K3AsP2 [C2/c] | PBEsol | mean atomic volume 32.0 A^3/atom